compound; symmetry; system; theory; remark; result; measured
TlAg2NaCl6; R3; -; r²SCAN+SOC; -; ΔH_f -1.0 eV atom⁻¹; -
GeSb6S10; R-3m; -; r²SCAN+rVV10; -; calculated band gap 0.6 eV; -
C12H15BrN2O2; P21/m; -; r²SCAN+rVV10; -; "stiffness matrix element C44 1.3 GPa; stiffness matrix element C55 10.4 GPa; stiffness matrix element C66 4.3 GPa; stiffness matrix element C15 2.2 GPa; stiffness matrix element C25 -1.7 GPa; stiffness matrix element C35 -1.8 GPa"; -
AlNb2SiGe; Imm2; -; DFT-HSE06; -; "mean density of states in a window of roughly ±0.2 eV centred on E_F 0.335 states/eV per atom; Hill-averaged shear modulus G_H 92.16 GPa; E_Hill 231.7 GPa; polycrystalline Poisson's ratio ν (Hill average) 0.257; longitudinal sound speed in the polycrystalline material 6.550 km/s; S-wave velocity of the polycrystalline material 3.745 km/s"; -
NpNiAc2O8; P-1; -; r²SCAN+U; -; "hole effective mass at 18° from [1−10] 2.2 m0; m_h* (12° from c) 6.3 m0; effective hole mass along a direction 27° from the a axis 14 m0"; -
DyPt3B; P4mm; -; DFT-r2SCAN; -; "plasma energy 4.18 eV; v_F,rms 8.13 ×10⁵ m/s; bulk resistivity × electron mean free path 24.2 ×10⁻¹⁶ Ω m²; minimum plasma energy ħω_p 4.01 eV; largest principal plasma frequency 4.50 eV; ρλ product along the best axis 20.1 ×10⁻¹⁶ Ω m²"; -
YLa5N4; C2/m; -; DFT-r2SCAN; -; "zz component of the Y electric-field-gradient tensor in its principal axis system 1.51 ×10²¹ V/m²; electric field gradient asymmetry η at the yttrium nucleus 0.88"; -
barium sulphide; R3m; -; evGW0@PBEsol; -; calculated lowest direct bandgap 3.917 eV; BaS (NaCl type, Fm-3m): smallest direct gap = 3.94 eV (single crystal, 2 K, direct gap at X point)
(331)-oriented MnCd6O8 surface; Fm-3m; -; DFT-r2SCAN; -; surface formation energy 1.3 J/m^2; -
SnCu6Sc12; Im-3; -; DFT-r2SCAN; -; "partial DOS of Sc 3d states at E_F per eV and Sc atom 1.04; partial DOS of Cu 3d states at E_F per eV and Cu atom 0.13; partial DOS of Sn 5s states at E_F per eV and Sn atom 0.012; partial DOS of Sn 5p states at E_F per eV and Sn atom 0.15"; -
C9H7N5; P-1; -; r²SCAN with spin–orbit coupling; -; "spin-orbit-induced spin splitting in the valence band 0.00 meV; valence-band spin-splitting coefficient α 0.00 eV Å; SOC-induced conduction-band spin splitting 0.00 meV; linear spin-splitting coefficient of the conduction band 0.00 eV Å"; -
crystalline HfC gate electrode on a-HfO2, interfacial oxygen 7 nm⁻²; -; -; DFT-r2SCAN; a learned potential made the glass; work function Φ of the detached electrode 5.096 eV; -
Rh2MnTe2Se2; C2/m; -; DFT-r2SCAN; -; "one-dimensional r.m.s. amplitude of vibration of manganese atoms at 0 K 0.052 Å; one-dimensional r.m.s. amplitude of vibration of rhodium atoms at 0 K 0.035 Å; one-dimensional r.m.s. amplitude of vibration of tellurium atoms at 0 K 0.035 Å; one-dimensional r.m.s. amplitude of vibration of selenium atoms at 0 K 0.041 Å"; -
Ga9Pd2Y3; Immm; -; DFT-r2SCAN; -; "volume-normalized absorption cross section of a small nanosphere in water (400–700 nm) 12 μm²/μm³; volume-normalized absorption cross section of a small nanosphere in water (700–1350 nm) 3.4 μm²/μm³"; -
NiBe4O3; P-4m2; -; DFT-r2SCAN; -; "elastic shear modulus 132 GPa; elastic modulus (E) 327 GPa"; -
Ca2CuAl2; Immm; -; DFT-r2SCAN; -; "mean atoms-in-molecules (AIM) charge on Ca 1.31 e; mean atoms-in-molecules (AIM) charge on Cu -1.81 e; mean atoms-in-molecules (AIM) charge on Al -0.40 e"; -
Cs2Mn3Te4; Ibam; -; r²SCAN+rVV10; -; "mean on-site interatomic force constant (IFC) for Cs 25 N/m; mean on-site interatomic force constant (IFC) for Mn 89 N/m; mean on-site interatomic force constant (IFC) for Te 86 N/m"; -
NiZnAl4; I41/amd; -; DFT-r2SCAN; -; "stiffness matrix element C11 153 GPa; stiffness matrix element C12 75.1 GPa; stiffness matrix element C13 70.5 GPa; stiffness matrix element C33 179 GPa; stiffness matrix element C44 64.3 GPa; stiffness matrix element C66 73.6 GPa"; -
Ge2S5; P-1; at 300 K; r²SCAN+rVV10; -; "phonon frequency below which 50% of the heat is carried for a grain size of 100 nm 27 cm^-1; phonon frequency below which 90% of the heat is carried for a grain size of 100 nm 107 cm^-1"; -
Sb4Se3S3; Pmc21; -; HSE06 with spin–orbit coupling; -; undoped conductivity σ divided by scattering time τ at 900 K 0.0023 ×10¹⁸ per Ω m s; -
GaSc3O6; R-3; Ni_Sc center, under the most favorable growth conditions for the defect; r²SCAN with HSE06 band edges; -; "E_form at the VBM (q = +3) -0.33 eV; E_form at the VBM (q = +2) -0.20 eV; E_form at the VBM (q = +1) 0.21 eV; E_form at the VBM (q = 0) 1.71 eV; E_form at the VBM (q = -1) 3.66 eV; E_form at the VBM (q = -2) 8.81 eV"; -
ordered Zr0.1875Ti0.8125; Amm2; -; DFT-r2SCAN; -; "unscreened Drude ħω_p 3.17 eV; lowest of the three principal unscreened plasma energies 3.03 eV; lowest plasmon frequency 9.32 eV; plasmonic figure of merit −ε′/ε″ at 633 nm 0.06; absorptance averaged over the solar spectrum in the opaque limit 38 %; daylight transmission at 10 nm thickness 16 %"; -
NiAgTe2; R-3m; -; DFT-r2SCAN; -; "average Bader volume of Ag 20.5 Å³; average Bader volume of Ni 12.6 Å³; average Bader volume of Te 27.1 Å³"; -
Gd3CuO6; P-1; -; DFT-HSE06; -; calculated band gap 2.2 eV; -